Calculated properties

- FeMgO2 (space group P4/mmm): MACE-MPA-0 (machine-learned potential) unit-cell volume 42.47 Å³, number of formula units Z 1
- Pd2Yb (space group Fd-3m): r2SCAN meta-GGA unit-cell volume 444.0 Å³, number of formula units Z 8